1. joegoldsteinite (MnCr₂S₄): optB86b-vdW longitudinal sound velocity 5.76 km/s, transverse speed of sound 2.97 km/s, ΘD 378 K